DFT results

compound  symmetry  system  method  remark  result
Cu2NiInS4  I-42m  -  DFT (r2SCAN)  -  mass density 4.68 g/cc
a-SiO2–GeO2–TiO2 (72 mol% SiO2, 20 mol% GeO2, 8 mol% TiO2)  -  -  r²SCAN+rVV10  a learned potential made the glass  ρ 2.540 g/cc; Young's modulus 58.998 GPa; avg. CN of cations 4.025; average bond distance 1.663 Å; per-atom formation energy -2.737 eV per atom
YSe2  Immm  -  r²SCAN+rVV10  -  mass density 5.39 g/cc; E_hull (compound itself excluded from the hull) 41 meV atom⁻¹; cohesive energy 5.06 eV per atom
NiV2O6·4H2O  C2/c  -  r²SCAN+U  elastically unstable  mass density 2.67 g/cc
PtMo2Se4Te2  P-6m2  -  r²SCAN+D3(BJ)  -  mass density 7.825 g/cc; mean nearest-neighbour distance 2.603 Å; lattice parameter a 3.370 Å; length of lattice vector c 20.68 Å; ⟨d⟩ from the Pt site to its 6 NNs 2.725 Å
amorphous Sb49Ge17Te34  -  -  r²SCAN+rVV10  a learned potential made the glass  ρ 5.923 g/cc; Young's modulus 29.278 GPa; average coordination number Z 2.976; average bond distance 2.815 Å; per-atom formation energy 0.074 eV per atom
Cs3RbAuCl3  Pm-3m  -  DFT (r2SCAN)  -  mass density 3.82 g/cc; E_hull (compound itself excluded from the hull) 33 meV atom⁻¹
amorphous Si52Al28B20 oxide  -  -  r²SCAN+rVV10  a learned potential made the glass  ρ 2.40 g/cc
RbCsAg4P2  I-4m2  -  DFT (r2SCAN)  -  mass density 4.588 g/cc; mean nearest-neighbour distance 2.729 Å; lattice parameter a 5.849 Å; length of lattice vector c 15.06 Å; average distance from Ag to its 2 nearest neighbors 2.384 Å
Y3Zr9Pt9Au3Sb16  R3m  -  DFT (r2SCAN)  -  mass density 9.01 g/cc; E_hull (compound itself excluded from the hull) 113 meV atom⁻¹; cohesive energy 4.99 eV per atom
Sr2AuGaS4  C2/c  NSP calculation  DFT (r2SCAN)  -  mass density 4.71 g/cc; cohesive energy 4.21 eV per atom
HfNbN  Pmn2_1  -  DFT (r2SCAN)  -  mass density 11.05 g/cc; mean nearest-neighbour distance 2.189 Å; lattice parameter a 3.090 Å; b 5.556 Å; length of lattice vector c 4.997 Å; ⟨d⟩ from the Nb site to its 3 NNs 2.195 Å
Hf2GaC  P6_3/mmc  -  DFT (r2SCAN)  -  mass density 11.24 g/cc; E_hull (compound itself excluded from the hull) 20 meV atom⁻¹; cohesive energy 6.69 eV per atom; electronic density of states at the Fermi level N(EF) 0.25 per eV per atom
LiMgCdAlTe4  I-4  -  r²SCAN+rVV10  -  mass density 4.48 g/cc; cohesive energy 3.11 eV per atom
Mg2ZnAs2  Ibca  NSP calculation  r²SCAN+rVV10  -  mass density 3.95 g/cc; cohesive energy 2.85 eV per atom
Nb5CuSn3  P6_3/mcm  -  DFT (r2SCAN)  -  mass density 8.90 g/cc; E_hull (compound itself excluded from the hull) 3 meV atom⁻¹; cohesive energy 5.27 eV per atom; electronic density of states at the Fermi level N(EF) 0.50 per eV per atom